First-principles data

Within r2SCAN, with a core hole, Na₄Au₃Al in R3m, #160 (element: Al) is found to have a mean Al 2p3/2 BE (with core hole) of 72.40 eV and a range of Al 2p3/2 core-level binding energies across sites of 0.00 eV.